DFT results

With r2SCAN+rVV10, we obtain for rhombohedral AlCsSbH [R3m, no. 160] an effective mass of holes in the a–b plane of 0.37 m_e.
With r2SCAN+U, we obtain for monoclinic CoY$_2$GeO$_6$ [P2$_1$/c, no. 14] a hole effective mass along the b axis of 3.2 m_e, a hole mass 5° off the ab-plane normal of 3.2 m_e and a m$_h$ at 5° to [100] of 4.8 m_e.
Calculations on Hg3SnS2F6 [P-3m1] with r²SCAN yield an effective mass of holes in the a–b plane of 4.3 m_e and a c-axis hole mass m$_h$,c of 5.2 m_e.
Calculations on trigonal Cu$_2$CeP$_2$ [P$\bar{3}$m1, no. 164] with r²SCAN yield an effective mass of holes in the a–b plane of 1.1 m_e and a c-axis hole mass m$_h$,c of 1.9 m_e.
Calculations on triclinic Mo$_3$Fe$_2$NaO$_{12}$ [P$\bar{1}$, no. 2] with r2SCAN+U yield a hole effective mass at 9° from the normal to the ac plane of 24 m_e.
Calculations on monoclinic K$_2$PtC$_4$N$_4$Br$_2$ [P2$_1$/c, no. 14] with r²SCAN yield a c-axis hole mass m$_h$,c of 1.4 m_e and a hole effective mass along the b axis of 3.2 m_e.
With r2SCAN+U, we obtain for Ca2TaMoO6 [C2/m] a valence-band hole effective mass at an angle of 12° to the reciprocal axis a* of 2.5 m_e, a hole effective mass along the b axis of 6.2 m_e and a hole effective mass m$_h$* at 12° from [001] of 6.8 m_e.
Calculations on Ba2FeTeO6 [C2/m] with r2SCAN+U yield a m$_h$ at 5° to [100] of 12 m_e and a hole effective mass along the b axis of 14 m_e.